Calculated properties

r2SCAN meta-GGA gives RuOs2Ir in Amm2 a density of 20.04 g/cm³, a cohesive energy of 7.38 eV/atom and a states at Fermi level of 0.801 per eV per atom.

r²SCAN+rVV10 predicts that amorphous Y62Nb38 oxide (remark: a learned potential made the glass) has a density of 5.144 g/cm³, a Young's modulus of 105.991 GPa, a mean coordination of the cations of 6.373, a mean bond length of 2.197 Å and a formation energy of -3.486 eV/atom.

r²SCAN+rVV10 gives Si$_{0.6}$Na$_{0.26}$Ti$_{0.14}$O$_{1.61}$ glass (remark: a learned potential made the glass) a density of 2.518 g/cm³, a Young's modulus of 56.932 GPa, a mean coordination of the cations of 4.509, a mean bond length of 1.926 Å and a formation energy of -2.896 eV/atom.

r2SCAN meta-GGA gives glassy Co$_{0.34}$Fe$_{0.29}$Ta$_{0.13}$B$_{0.24}$ (remark: a learned potential made the glass) a density of 9.68 g/cm³.

r²SCAN+rVV10 gives Ta$_{0.56}$Si$_{0.29}$Hf$_{0.15}$O$_{2.28}$ glass (remark: a learned potential made the glass) a density of 6.193 g/cm³, a Young's modulus of 87.570 GPa, a mean coordination of the cations of 5.142, a mean bond length of 1.896 Å and a formation energy of -3.094 eV/atom.

r²SCAN+U gives tin(IV) oxide in I-42d, no. 122 a density of 3.73 g/cm³. Measurements on SnO2 (tetragonal, P42/mnm) find a density of 6950 kg/m³, or 6.95 g/cm³ (293 K).

r²SCAN+rVV10 gives FeMnSe$_2$I in P2$_1$/c, no. 14 a density of 5.21 g/cm³, an energy above competing phases of 73 meV/atom and a cohesive energy of 3.60 eV/atom.

r²SCAN+U+rVV10 predicts that CrOF in Pmmn, no. 59 has a density of 4.50 g/cm³ and an energy above competing phases of 43 meV/atom.

r²SCAN+rVV10 predicts that Si$_{0.77}$Ge$_{0.23}$O$_2$ glass (remark: a learned potential made the glass) has a density of 2.568 g/cm³, a Young's modulus of 56.562 GPa, a mean coordination of the cations of 3.995, a mean bond length of 1.649 Å and a formation energy of -2.665 eV/atom.

r2SCAN meta-GGA predicts that Hg$_2$Mg$_2$Ag$_3$Tl$_5$Na$_2$S$_{14}$ in C222, no. 21 has a density of 5.26 g/cm³ and a cohesive energy of 2.93 eV/atom.

r2SCAN meta-GGA predicts that InScSe$_2$ in R-3m, no. 166 has a density of 5.17 g/cm³ and a cohesive energy of 4.23 eV/atom.

r2SCAN meta-GGA predicts that Al$_5$GaMn$_4$ in P4/mmm, no. 123 has a density of 4.96 g/cm³, an energy above competing phases of 43 meV/atom, a cohesive energy of 3.61 eV/atom and a states at Fermi level of 0.33 per eV per atom.

r²SCAN+rVV10 predicts that Si$_{0.52}$B$_{0.24}$P$_{0.17}$Zn$_{0.07}$O$_{1.895}$ glass (remark: a learned potential made the glass) has a density of 2.343 g/cm³, a Young's modulus of 48.766 GPa, a mean coordination of the cations of 3.767, a mean bond length of 1.576 Å and a formation energy of -2.659 eV/atom.

r²SCAN+rVV10 gives PdSr in Pm-3m, no. 221 a density of 6.48 g/cm³, a cohesive energy of 3.71 eV/atom and a states at Fermi level of 0.313 per eV per atom.

r²SCAN+rVV10 predicts that SiZrO$_x$N$_y$ glass (Si:Zr = 78:22, O:N = 82:18) (remark: a learned potential made the glass) has a density of 2.944 g/cm³, a Young's modulus of 85.577 GPa, a mean coordination of the cations of 4.290, a mean bond length of 1.766 Å and a formation energy of -2.682 eV/atom.

r²SCAN+rVV10 predicts that Ge$_{0.19}$Se$_{0.49}$S$_{0.32}$ glass (remark: a learned potential made the glass) has a density of 3.52 g/cm³.

r2SCAN meta-GGA gives Hf$_4$C$_3$O in Cmmm, no. 65 a density of 12.92 g/cm³, an energy above competing phases of 27 meV/atom, a cohesive energy of 7.93 eV/atom and a states at Fermi level of 0.20 per eV per atom.

r2SCAN meta-GGA gives NbV2O7 in Pa-3 a density of 3.05 g/cm³, an energy above competing phases of 34 meV/atom, a cohesive energy of 6.23 eV/atom and a states at Fermi level of 0.36 per eV per atom.

r²SCAN+U predicts that Cu2VO3 in P-1 has a density of 5.70 g/cm³ and a states at Fermi level of 0.031 per eV per atom.